Simulation summary

compound & symmetry & method & result \\
\hline
Hf2N2O & I4/mmm, #139 & PET-OMAD-S (machine-learned potential) & unit cell volume 170.1 Å³; number of atoms in the cell 10 \\
Mo6Co7 & R-3m & r2SCAN & unit cell volume (hexagonal axes, 39 atoms) 500.4 Å³ \\
GdIn2O4 (gadolinium indium oxide) & P31m, #157 & r2SCAN & unit cell volume 939.3 Å³; number of atoms in the cell 63 \\
ScOs2 intermetallic & P63/mmc, #194 & r2SCAN+rVV10 & unit cell volume (12 atoms) 196.7 Å³ \\
Sc2AsSe & R-3m & r2SCAN & unit cell volume (hexagonal axes) 246.1 Å³; number of formula units Z 3 \\
SiSbSe3 & R-3, #148 & rev-vdW-DF2 & unit cell volume (hexagonal axes) 791.7 Å³; number of atoms in the cell 30; volume per atom 26.39 Å³ \\
Hf4Zr3N7 & R-3m & PET-OMAD-S (machine-learned potential) & unit cell volume (hexagonal axes, Z = 3) 485.1 Å³; volume per atom 11.55 Å³ \\
NaZr3O2N2 & P63/mmc, #194 & r2SCAN & unit cell volume (16 atoms) 194.7 Å³ \\
MgCuF3 (magnesium copper fluoride) & Pm-3m, #221 & PET-MAD-S 1.6 (machine-learned potential) & unit cell volume 56.73 Å³; number of atoms in the cell 5 \\
In2SbAs & P1, #1 & PBE+D4 & unit cell volume 383.4 Å³; number of formula units Z 3 \\
Rb3U2PuS6 & C2/m & r2SCAN+rVV10 & unit cell volume (Z = 2) 681.1 Å³ \\
TiW3 intermetallic & Immm, #71 & HSE06 & unit cell volume (8 atoms) 126.0 Å³ \\
Mg8Ir2Ag intermetallic & C2/m, #12 & r2SCAN & unit cell volume 401.7 Å³; number of formula units Z 2 \\
Ni3Al & Cmmm & HSE06 & unit cell volume 88.13 Å³; number of atoms in the cell 8; volume per atom 11.02 Å³ \\
AlTaO4 (aluminum tantalum oxide) & P-4m2, #115 & PBE & unit cell volume (6 atoms) 59.90 Å³; volume per atom 9.983 Å³ \\
Sr2ZrGeS6 & P-3m1, #164 & SevenNet-0 (machine-learned potential) & unit cell volume (Z = 1) 241.8 Å³; volume per atom 24.18 Å³ \\
Pb4Sn2S2TeSe3 & Cm, #8 & SevenNet-l3i5 (machine-learned potential) & unit cell volume (24 atoms) 699.6 Å³; volume per atom 29.15 Å³ \\
HfSnSe2Te2 & P-3m1, #164 & rVV10 & unit cell volume (Z = 1) 174.9 Å³; volume per atom 29.15 Å³ \\
BaAuZn & Cmcm & r2SCAN & unit cell volume 335.2 Å³; number of formula units Z 4 \\
BaHf5Sn3 intermetallic & P-6m2, #187 & r2SCAN & unit cell volume 238.8 Å³; number of atoms in the cell 9 \\
InAu2SbBi2 & R3m, #160 & PET-OMat-S (machine-learned potential) & unit cell volume (hexagonal axes) 499.9 Å³; number of atoms in the cell 18 \\
AgTi intermetallic & I41/amd, #141 & MACE-MPA-0 (machine-learned potential) & unit cell volume (8 atoms) 139.5 Å³ \\
YZrAu2Ge2 (yttrium zirconium gold germanide) & P3m1, #156 & PBEsol & unit cell volume (Z = 1) 115.2 Å³; volume per atom 19.20 Å³ \\
MoPd2 & Cmcm & r2SCAN & unit cell volume (Z = 4) 178.0 Å³ \\